First-principles data

Formula  Symmetry  Case  Functional  Binding energy relative to the Fermi level [eV]  XPS binding energy shift [eV]  Initial-state contribution to the core-level shift [eV]  Screening correction to the initial-state core-level shift [eV]
Mo<sub>3</sub>Se<sub>4</sub>  #148  inner-shell 3d electrons of Mo atoms, reference: molybdenum, in space group 229  DFT-r2SCAN  227.30  -0.60  -0.44  -0.16